{"formula": "iron monoboride", "sg": "I4₁/amd, #141", "xc": "r²SCAN", "V_zz at the Fe nucleus [×10²¹ V/m²]": -2.02, "(V_xx − V_yy)/V_zz at the Fe site": 0.09, "V_zz at the B nucleus [×10²¹ V/m²]": 0.40, "(V_xx − V_yy)/V_zz at the B site": 0.82, "B NQCC (absolute value) [MHz]": 0.390, "highest pure quadrupole resonance frequency of boron [MHz]": 0.216}
{"formula": "Li4Y3BiSe8", "sg": "R-3m", "xc": "r²SCAN", "V_zz at the Y nucleus [×10²¹ V/m²]": -0.54, "(V_xx − V_yy)/V_zz at the Y site": 0.09, "V_zz at the Bi nucleus [×10²¹ V/m²]": -3.62, "(V_xx − V_yy)/V_zz at the Bi site": 0.00, "Bi NQCC (absolute value) [MHz]": 36.9, "highest pure quadrupole resonance frequency of bismuth [MHz]": 6.15}
{"formula": "AgAu₃Ca₃", "sg": "Imm2, #44", "xc": "r²SCAN", "V_zz at the Ag nucleus [×10²¹ V/m²]": 8.56, "(V_xx − V_yy)/V_zz at the Ag site": 0.69}
{"formula": "C8H15N3O3S", "sg": "P-1", "xc": "r2SCAN+rVV10", "V_zz at the S nucleus [×10²¹ V/m²]": 18.8, "(V_xx − V_yy)/V_zz at the S site": 0.76, "S NQCC (absolute value) [MHz]": 31.6, "highest pure quadrupole resonance frequency of sulfur [MHz]": 17.3}
{"formula": "YScIrO6", "sg": "P-31c", "xc": "r²SCAN", "V_zz at the Y nucleus [×10²¹ V/m²]": -1.71, "(V_xx − V_yy)/V_zz at the Y site": 0.08, "V_zz at the Sc nucleus [×10²¹ V/m²]": 1.84, "(V_xx − V_yy)/V_zz at the Sc site": 0.00, "Sc NQCC (absolute value) [MHz]": 9.80, "highest pure quadrupole resonance frequency of scandium [MHz]": 2.10}
{"formula": "B₂Fe₂Ho", "sg": "I4/mmm, #139", "xc": "r²SCAN", "V_zz at the Fe nucleus [×10²¹ V/m²]": -1.23, "(V_xx − V_yy)/V_zz at the Fe site": 0.00, "V_zz at the B nucleus [×10²¹ V/m²]": 0.63, "(V_xx − V_yy)/V_zz at the B site": 0.00, "B NQCC (absolute value) [MHz]": 0.619, "highest pure quadrupole resonance frequency of boron [MHz]": 0.309}
{"formula": "Co₃MnPt₄", "sg": "Pmma, #51", "xc": "r²SCAN", "V_zz at the Mn nucleus [×10²¹ V/m²]": -1.14, "Mn NQCC (absolute value) [MHz]": 9.09, "highest pure quadrupole resonance frequency of manganese [MHz]": 2.71}
{"formula": "LaNi₂Zr", "sg": "P4/mmm, #123", "xc": "r²SCAN", "V_zz at the La nucleus [×10²¹ V/m²]": -22.9, "(V_xx − V_yy)/V_zz at the La site": 0.00, "La NQCC (absolute value) [MHz]": 114, "highest pure quadrupole resonance frequency of lanthanum [MHz]": 24.5, "V_zz at the Zr nucleus [×10²¹ V/m²]": 8.57, "(V_xx − V_yy)/V_zz at the Zr site": 0.00}
{"formula": "NaPb2NpO6", "sg": "P21/c", "xc": "r²SCAN", "V_zz at the Na nucleus [×10²¹ V/m²]": 0.81, "(V_xx − V_yy)/V_zz at the Na site": 0.87, "Na NQCC (absolute value) [MHz]": 2.04, "highest pure quadrupole resonance frequency of sodium [MHz]": 1.14, "V_zz at the Pb nucleus [×10²¹ V/m²]": -16.5, "(V_xx − V_yy)/V_zz at the Pb site": 0.91}
{"formula": "Cl₇KTi₂", "sg": "P2₁/m, #11", "xc": "r2SCAN+U+rVV10", "V_zz at the K nucleus [×10²¹ V/m²]": -0.29, "(V_xx − V_yy)/V_zz at the K site": 0.71, "K NQCC (absolute value) [MHz]": 0.419, "highest pure quadrupole resonance frequency of potassium [MHz]": 0.227, "V_zz at the Ti nucleus [×10²¹ V/m²]": 5.93, "(V_xx − V_yy)/V_zz at the Ti site": 0.05}
{"formula": "P₂Ra₃S₈", "sg": "P3̄m1, #164", "xc": "r2SCAN+rVV10", "V_zz at the P nucleus [×10²¹ V/m²]": -0.52, "(V_xx − V_yy)/V_zz at the P site": 0.00}
{"formula": "HfNiPTa", "sg": "P2₁/m, #11", "xc": "r²SCAN", "V_zz at the P nucleus [×10²¹ V/m²]": 0.69, "(V_xx − V_yy)/V_zz at the P site": 0.01}